Calculated properties

| Compound | Space group | Functional | Spin polarization ratio at the Fermi level [%] |
|---|---|---|---|
| Pd3Ag | Pm-3m | DFT-r2SCAN | -15 |
| NiCrTeO6 | P-31c | r2SCAN+U | -100 |
| A15 Nb3Pb | - | DFT-r2SCAN | -16 |